Compound	Space group	Functional	Result
F₅Fr₂OV	I4mm	r²SCAN	cell volume (18 atoms) 386.7 Å³; volume per atom 21.48 Å³
IrMn₂Pd	P4/mmm	GGA-PBE	cell volume 56.00 Å³; number of formula units Z 1
K2UTiO6	C2/m	r²SCAN	unit cell volume 550.0 Å³; number of formula units Z 4
HfO₄Sn	P2₁/c	MACE-MPA-0 (machine-learned potential)	cell volume V (Z = 2) 151.9 Å³
SrCaZr2O6	P4mm	MACE-MPA-0+D3(BJ) (machine-learned potential)	unit-cell volume (10 atoms) 146.3 Å³
O₈Ti₃Zr	C222	GFN1-xTB (tight binding)	unit cell volume 259.9 Å³; number of formula units Z 2
wolframite InNbO₄	-	SCAN	unit cell volume (Z = 2) 144.4 Å³
half-Heusler PdSnTi	-	optB88-vdW	cell volume (12 atoms) 243.3 Å³
SSb₂Se₂	P2₁/m	r2SCAN+rVV10	cell volume V 286.6 Å³; number of formula units Z 2
CaF₆MnSr	Aea2	PBE+U	cell volume (36 atoms) 526.3 Å³
F₂O₃P₄Si₂	P2₁	r2SCAN+rVV10	cell volume V 1112 Å³; number of formula units Z 6; volume per atom 16.85 Å³
C₂UZr	R3̄m	r²SCAN	unit cell volume (hexagonal axes, 12 atoms) 172.8 Å³
Ca₂Ge₃Ir₄Zn	P4̄m2	r²SCAN	volume of the unit cell 178.4 Å³; number of atoms in the cell 10
Nb₇NiS₁₆	P2/m	r2SCAN+rVV10	unit cell volume (48 atoms) 917.8 Å³
AlN₂Sc	R3m	PET-OMAD-S (machine-learned potential)	unit cell volume (hexagonal axes) 295.0 Å³; number of formula units Z 6; volume per atom 12.29 Å³
Na2CuGaF6	C2/m	PBEsol+D3(BJ)	unit cell volume (Z = 2) 272.0 Å³; volume per atom 13.60 Å³
MnV₆W	P4/mmm	PET-OMat-S (machine-learned potential)	cell volume 106.8 Å³; number of atoms in the cell 8
AlBa₂GdSe₅	P1̄	r2SCAN+rVV10	cell volume V 529.0 Å³; number of formula units Z 2
BiLa₄Se₂Si	P2/m	r2SCAN+rVV10	volume of the unit cell 247.5 Å³; number of atoms in the cell 8
layered LiCoO2	R-3m	LDA	cell volume V (hexagonal axes) 91.07 Å³; number of atoms in the cell 12; volume per atom 7.589 Å³
SiW	Pm3̄m	r²SCAN	volume of the conventional unit cell 28.00 Å³; number of atoms in the cell 2
ordered Mg₀.₅Zn₀.₅Te	P3m1	MACE-MPA-0+D3(BJ) (machine-learned potential)	cell volume V 124.0 Å³; number of atoms in the cell 4
Ba₂In₂O₅	P4/mmm	r²SCAN	unit cell volume (Z = 1) 148.6 Å³
Ag₂NiY₃	P4/mmm	r²SCAN	volume of the unit cell 133.2 Å³; number of formula units Z 1